{"compound": "Y6Fe3Cu", "space_group": "P-3", "method": "DFT (PBE)", "remark": "another spin order may be lower", "total magnetic moment per formula unit [μB]": 1.04}
{"compound": "scheelite-type PbWO4", "space_group": "I41/a", "method": "DFT (r2SCAN)", "magnetic moment per formula unit [μB]": 0.00}
{"compound": "barium metavanadate (BaV2O6)", "space_group": "No. 21", "method": "DFT (r2SCAN)", "magnetic moment [μB/formula unit]": 0.00}
{"compound": "KTmZrSe4 (potassium thulium zirconium selenide)", "space_group": "No. 14", "method": "r²SCAN+rVV10", "remark": "4f moments left out", "net moment [μB/formula unit]": 0.00}
{"compound": "Dy2SiTe", "space_group": "Pm", "method": "DFT (r2SCAN)", "remark": "4f moments left out", "magnetic moment [μB per formula unit]": 0.00}
{"compound": "Rh4AgP12 (rhodium silver phosphide)", "space_group": "No. 204", "method": "r²SCAN+rVV10", "net moment per formula unit [μB]": 0.00}
{"compound": "K2Ir4BP3", "space_group": "No. 99", "method": "DFT (PBEsol)", "net magnetic moment per formula unit [μB]": 0.00}
{"compound": "SrPt3O6 (strontium platinum oxide)", "space_group": "No. 65", "method": "DFT (r2SCAN)", "net magnetic moment [μB/formula unit]": 0.00}
{"compound": "Mn4Fe2GeSi", "space_group": "No. 115", "method": "SOGGA11", "total magnetic moment [μB per formula unit]": 4.07}
{"compound": "Cu3Au-type PtNi3", "method": "TM", "net moment [μB per formula unit]": 2.57}
{"compound": "CsFeF6", "space_group": "R-3m", "method": "rSCAN", "remark": "another spin order may be lower", "magnetic moment per formula unit [μB]": 3.00}
{"compound": "LiBa4Mo2N7", "space_group": "P2/c", "method": "DFT (r2SCAN)", "magnetic moment [μB/formula unit]": 0.00}
{"compound": "Sc6PtTe2 (scandium platinum telluride)", "space_group": "No. 189", "method": "DFT (r2SCAN)", "net magnetic moment [μB/formula unit]": 0.56}
{"compound": "K4NpO2(SO4)2Cl", "space_group": "No. 13", "method": "DFT (r2SCAN)", "total spin moment [μB/formula unit]": 2.00}
{"compound": "Na15CaIn4O9F11", "space_group": "R3m", "method": "DFT (r2SCAN)", "magnetic moment per formula unit [μB]": 0.00}
{"compound": "Mg3Ni5Ga2H3 (magnesium nickel gallium hydride)", "space_group": "No. 123", "method": "DFT (r2SCAN)", "total magnetic moment [μB per formula unit]": 0.00}